{"formula": "SnPb₂Mg₂Se₅", "sg": "I4/mmm", "xc": "r²SCAN", "lattice constant a [Å]": 4.208, "lattice constant c [Å]": 29.32, "density [g/cm³]": 6.245, "mean distance to the nearest neighbour [Å]": 2.777, "shortest distance from Sn to its first shell of neighbours [Å]": 2.857, "longest distance from Sn to its first shell of neighbours [Å]": 2.976}
{"formula": "Na2Pd3", "sg": "C2/m", "xc": "GGA-PBEsol", "lattice constant a [Å]": 6.769, "lattice constant b [Å]": 8.849, "lattice constant c [Å]": 4.433, "density [g/cm³]": 6.044, "mean distance to the nearest neighbour [Å]": 2.693, "mean distance from Pd to its 4 nearest neighbours [Å]": 2.569}
{"formula": "LuSi", "sg": "Cmcm", "xc": "optB86b-vdW", "lattice constant a [Å]": 4.126, "lattice constant b [Å]": 10.219, "lattice constant c [Å]": 3.743, "experimental value": "a = 4.15, c = 3.75 Å (on the paper's own axes)"}
{"formula": "MoPt4", "sg": "I4/m", "xc": "r²SCAN", "lattice constant a [Å]": 6.235, "lattice constant c [Å]": 3.906, "density [g/cm³]": 19.16, "mean distance to the nearest neighbour [Å]": 2.743, "mean distance from Mo to its 12 nearest neighbours [Å]": 2.768}